Simulation summary

formula	space group	theory	result
monoclinic Pb2TmSbO6	C2/c	r2SCANh	volume of the conventional unit cell 561.6 Å³; number of atoms in the cell 40
monoclinic YCrMoN4 (yttrium chromium molybdenum nitride)	P2_1/m	r²SCAN	volume of the conventional unit cell 189.6 Å³; number of formula units Z 2
NiPdGe2	P21/m	PBE	volume of the conventional unit cell 121.6 Å³; number of formula units Z 2
ScYLu2O6	R32	MACE-MPA-0 (machine-learned potential)	volume of the conventional unit cell (hexagonal axes, Z = 3) 414.0 Å³